First-principles data

Crystal, Symmetry, Method, Remark, Result
Sc3Fe8Al, "R3m, #160", r²SCAN, the magnetic order is undecided, total magnetic moment per formula unit 0.00 μB
willemite-II silicon nitride, -, r²SCAN, -, total magnetic moment per formula unit 0.00 μB
Ni2ZnGe2, P-3m1, r²SCAN, -, total spin moment 0.00 μB per formula unit
Cu5Zn4Ga, "C2/m, #12", r²SCAN, -, magnetic moment 0.00 μB/formula unit
Be2O(CN2), "P-4m2, #115", r2SCAN+rVV10, -, total spin moment per formula unit 0.00 μB
CoCuZnGa, "P4mm, #99", r²SCAN, -, net moment 0.00 μB per formula unit
BeFeNi2, "P4/mmm, #123", LAK, another spin order may be lower, magnetic moment 3.78 μB/formula unit
KMn2O4, C2/m, PBE, -, total spin moment 0.34 μB/formula unit
Zr6ZnN, "R-3, #148", r²SCAN, the magnetic order is undecided, magnetic moment 1.21 μB per formula unit
CuHf2CS2, "P3m1, #156", r²SCAN, -, magnetic moment 0.00 μB per formula unit
Zr2MnFeSi2, "Pmc2_1, #26", r²SCAN, the magnetic order is undecided, net magnetic moment 0.00 μB per formula unit
MgTiIr2, Fm-3m, r²SCAN, -, magnetic moment 0.00 μB/formula unit
SrCuO6I, "P312, #149", optB88-vdW+U, other calculations of this phase find no net moment, net moment 2.00 μB per formula unit
CoCu, "Pm-3m, #221", WC, another spin order may be lower, total spin moment 1.47 μB per formula unit
mercury gallium telluride (HgGa2Te4), "I-42m, #121", r2SCAN+rVV10, -, net moment per formula unit 0.00 μB
NpIBrF, R3m, r2SCAN+rVV10, -, total spin moment per formula unit 4.0 μB
MnSn4, "I4/mmm, #139", r²SCAN, -, net magnetic moment per formula unit 3.6 μB
Co2Cu3Al2, "R3m, #160", PBEsol, another spin order may be lower, magnetic moment 2.71 μB per formula unit
LiBaCoGe, "P2_1/m, #11", PBE, -, total magnetic moment 0.00 μB/formula unit
Zn7Be8RhS16, "P1, #1", r²SCAN, the magnetic order is undecided, net magnetic moment per formula unit 3.00 μB
WMn, "Cmmm, #65", r²SCAN, another spin order may be lower, total magnetic moment 2.07 μB per formula unit
V4SSeTe6, "P3m1, #156", rev-vdW-DF2, doubtful; another spin order may be lower, magnetic moment 3.30 μB/formula unit
barium tungstate (BaWO4), "I4_1/amd, #141", r²SCAN, -, net magnetic moment 0.00 μB per formula unit
CsSrBr2Cl, "Cmcm, #63", r2SCAN+rVV10, -, total spin moment per formula unit 0.00 μB
Ta4Fe4Si7, "I4/mmm, #139", r²SCAN, -, magnetic moment 0.00 μB per formula unit
Bi3MgZn2O8, "P-1, #2", r²SCAN, the magnetic order is undecided, net moment per formula unit 0.57 μB
AlB2-type DyGa2, -, r²SCAN, 4f moments left out, net magnetic moment 0.00 μB per formula unit
Mn3Co3BP2, "P-62m, #189", r²SCAN, -, magnetic moment 11.79 μB per formula unit
tungsten diarsenide (WAs2), "C2/m, #12", r²SCAN, -, magnetic moment 0.00 μB/formula unit
Cr3GeC, "Cmcm, #63", r²SCAN, -, magnetic moment per formula unit 0.00 μB
Sr3GeO, "Pnma, #62", HSE06, -, magnetic moment per formula unit 0.00 μB
CSb7, "C2/m, #12", r2SCAN+rVV10, -, net moment 0.00 μB per formula unit